Crystal	Symmetry	Functional	ΔE_hull [meV/atom]	E_coh per atom [eV/atom]	N(EF) [per eV per atom]	Bare Sommerfeld coefficient [mJ/(mol K²)]	Crystallographic density Dx [g/cm³]	Formation energy E_f calculated with spin–orbit coupling (SOC) [eV/atom]	expt.
NaCl-type mercury selenide (HgSe)	-	DFT (r2SCAN)	144	1.61	0.59	2.78	9.83	-0.119	HgSe (F-43m): cohesive energy = 1.82 eV per atom (298 K), density = 8.245 g/cm³ (298 K); HgSe (α, F-43m): formation enthalpy = -57.011 kJ/mol (298 K)
La2AuGa	P4/mmm	DFT (r2SCAN)	66	4.26	0.79	7.40	8.42	-0.734	-